First-principles data

Calculations on LaBa$_2$KS$_4$ (No. 10) with r2SCAN+rVV10 yield an energy separation between the two highest valence bands of 0.01 eV.
Calculations on HfTiS4 (Pmn21) with HSE06 yield a directionally averaged hole effective mass (harmonic mean) of 0.881 m₀.
With r²SCAN, we obtain for Cu2AuSi (Pmm2) a L* of 84, a CIE a* of 5, a color parameter b* of 10 and a colour coordinate C* (CIELAB) of 11.
Calculations on mobile electrons in NdLiGe (No. 189) with HSE06 yield a Seebeck coefficient at 600 K and a carrier concentration of 1e+18 cm⁻³ of -41 uV/K, a Seebeck coefficient at 600 K and a carrier concentration of 1e+19 cm⁻³ of -53 uV/K, a Seebeck coefficient at 600 K and a carrier concentration of 1e+20 cm⁻³ of -75 uV/K and a Seebeck coefficient at 600 K and a carrier concentration of 1e+21 cm⁻³ of -18 uV/K.
With r2SCAN+rVV10, we obtain for hexagonal LaBr3 (P63/m) a magnitude of C$_Q$(Br) of 63.7 MHz and a highest NQR transition frequency for Br of 33.4 MHz.
With r²SCAN, we obtain for MoZnN$_2$ (No. 194) a calculated density of 8.03 g/cm^3, an E$_{hull}$ (compound itself excluded from the hull) of 23 meV per atom and a cohesive energy per atom of 4.57 eV/atom.
Calculations on NiCo$_3$Zr$_2$ (No. 166) with r²SCAN yield a σ$_{abs}$/V for a small spherical nanoparticle in water at λ = 400–700 nm of 12 μm²/μm³ and a σ$_{abs}$/V for a small spherical nanoparticle in water at λ = 700–1350 nm of 3.4 μm²/μm³.
Calculations on Al$_5$P$_2$AsN$_2$ (No. 119) with PET-MAD-S 1.6 (machine-learned potential) (remark: without LO-TO splitting) yield a highest Γ-point phonon frequency of 604 cm-1.
Calculations on a (010)-oriented Ga$_3$In$_2$P$_2$Sb$_3$ surface (No. 8) (thickness t = 6.4 Å) with r2SCAN+D3(BJ)-ATM yield a surface IP of 5.1 eV.
With r2SCAN+rVV10, we obtain for LiN$_3$ (No. 12) a net magnetization of 0.0 μB/atom.
With r2SCAN+rVV10 with HSE06 band edges, we obtain for a HfRu(111) (Pm$\bar{3}$m)/Ga$_2$Te$_5$(100) (I4/m) Schottky contact (remark: this method failed a lab check: a barrier's change between two metals on one substrate) an n-type Schottky barrier height of 1.13 eV and a p-type Schottky barrier height of 0.369 eV.
Calculations on CuRuPdHf (No. 123) (superlattice with a 2 + 2 repeat) with LDA yield a D(E) averaged from about 0.4 eV below to about 0.4 eV above E$_F$ of 0.494 states/eV per atom.